DFT results

We ran PW91 on spinel MgGa2O4 in Fd-3m and found that its cell volume V is 608.2 Å³ and its number of atoms in the cell is 56.

When BaAlAs2O8 in P-3m1 is calculated with LDA, the cell volume V is 171.6 Å³ and the number of atoms in the cell is 12.